* SbSe3 (P-1): r2SCAN magnetic moment per formula unit 0.00 μB
* trigonal Fe3Co4Ni2Si3 (P-3m1): r2SCAN (remark: another spin order may be lower) magnetic moment per formula unit 15.33 μB